Computed values

Cu4Au5In (P4/mmm) / r²SCAN / electric field gradient (EFG) V_zz at indium nuclei: -2.90 ×10²¹ V/m² / In quadrupolar asymmetry parameter η_Q: 0.00 / size of the In NMR quadrupolar coupling C_Q: 54.1 MHz / In NQR frequency ν_NQR (highest line): 9.02 MHz
In3BAs4 (R-3m, No. 166), under 6 GPa / HSE / computed bandgap energy: 0.0 eV
GaAlCu2Sr2N2 (P4mm, No. 99), periodic 1/1 multilayer / mBEEF (remark: doubtful: it includes the strain energy of another functional's geometry) / ΔE_f: -0.6 eV per atom
CuLiO2 (C2/m, No. 12) / r²SCAN / magnetization M: 0.0 μB/atom
YCuMgTe3 (P21/m) / r2SCAN+rVV10 / C44: 25.6 GPa / C55: 24.7 GPa / C66: 32.2 GPa / C15: -3.8 GPa / C25: -2.7 GPa / C35: -6.4 GPa
CdHgSe2 (P3m1, No. 156) / r2SCAN with spin–orbit coupling (remark: The undoped crystal's own electrons and holes change the coefficient by 10 μV/K or more up to 10¹⁹ per cm³ at 300 K, up to 10¹⁹ at 600 K and up to 10²⁰ at 900 K, and the second set's often at heavier doping and lower temperature too. Those values, of which some even have their sign reversed, hang on the gap, and on giving electrons and holes the same relaxation time. r2SCAN usually makes a gap too narrow. HSE06 gives these bands a gap of 0.47 eV) / intrinsic S at T = 300 K (DOS scattering model): -74 μV K⁻¹ / intrinsic S at T = 600 K (DOS scattering model): -43 μV K⁻¹ / intrinsic S at T = 900 K (DOS scattering model): -37 μV K⁻¹
Co2P-type FeMnP / r²SCAN / C11: 269 GPa / C12: 91.5 GPa / C13: 129 GPa / C22: 321 GPa / C23: 166 GPa / C33: 375 GPa
InScSe2(0001) slab (R-3m, No. 166) / r2SCAN+rVV10 / γ_surf: 0.2 J m⁻²
P63/mmc Mo2GaC(10-12) on Fm-3m LaTe(100) / r2SCAN+rVV10 / W_sep: 2.01 J m⁻² / minimum interfacial distance: 2.63 Å / contact potential difference Φ(film) − Φ(substrate): 1.24 eV
C6H4BrNO3 (P21/c, No. 14) / r2SCAN+rVV10 / energy above the convex hull: 561 meV atom⁻¹ / cohesive energy (E_coh): 4.79 eV per atom / crystal density: 2.09 g cm⁻³
Li3UN3 (P-31m) / HSE / mean atomic volume: 11 A^3/atom
Hf2Ru3Sn (P4/mmm) / r²SCAN / absorptive part ε_2 of the interband dielectric function averaged from 800 to 2500 nm: 22
AlTi6As2 (P-62m, No. 189) / r²SCAN / size of the As NMR quadrupolar coupling C_Q: 27.5 MHz / As NQR frequency ν_NQR (highest line): 13.7 MHz
glassy Zr0.1818Al0.1818O0.6364, H substituting for O, average over sites / HSE (remark: this method missed its lab check; a learned potential made the glass; only 2 of 6 sites gave a value) / vertical charge transition level above the VBM, charge -1 to 0: 3.14 eV / vertical (Franck–Condon) -1 → 0 transition level below the CBM: 2.12 eV
Co2Fe2Ge (R-3m, No. 166) / r²SCAN / mean atomic volume: 12 A^3/atom
AlAs3S5Cl4 (P21/m, No. 11) / r2SCAN+rVV10 / Al 3p orbital occupancy per atom: 1.5 / As 4s orbital occupancy per atom: 1.8 / centre of gravity of the occupied As 4s states with respect to the top of the valence band: -9.80 eV / As 4p orbital occupancy per atom: 2.7 / S 3p orbital occupancy per atom: 4.3 / Cl 3p orbital occupancy per atom: 5.5